Calculated properties

According to HSE06, K2As (potassium arsenide) [#71] has a cell volume (12 atoms) of 448.6 Å³ and a volume per atom of 37.38 Å³.
At the optB88-vdW level, intermetallic ZrMoCo4 [#216] shows a cell volume (Z = 4) of 306.0 Å³ and a volume per atom of 12.75 Å³.
According to r2SCAN+rVV10, TaMo2Te5I [#59] has a cell volume (36 atoms) of 946.4 Å³.
At the PBEsol level, intermetallic Sc5Sn3 [#193] shows a cell volume (16 atoms) of 363.1 Å³.
At the r2SCAN+rVV10+SOC level, SrTl2S2 [R-3m] shows a cell volume (hexagonal axes, 15 atoms) of 430.7 Å³.
According to PBEsol, InAl3SbAs3 [#1] has a cell volume (16 atoms) of 409.1 Å³.
According to PBEsol, BeZnSi2Sb4 [#82] has a cell volume of 408.9 Å³ and a number of atoms in the cell of 16.
At the rev-vdW-DF2 level, Mn2PBr [#160] shows a cell volume (hexagonal axes, Z = 3) of 232.6 Å³.
According to PBEsol, Mg2HgZnSe4 (magnesium mercury zinc selenide) [#121] has a cell volume (16 atoms) of 411.5 Å³.
According to PBEsol, La6AsP3 [#8] has a cell volume of 624.3 Å³ and a number of formula units Z of 2.
According to r2SCAN+rVV10, CsPbGaTe3 (cesium lead gallium telluride) [#63] has a cell volume (24 atoms) of 910.3 Å³ and a volume per atom of 37.93 Å³.
According to HSE06, ordered Hg0.4Zn0.6S [#160] has a cell volume (hexagonal axes, 30 atoms) of 667.5 Å³ and a volume per atom of 22.25 Å³.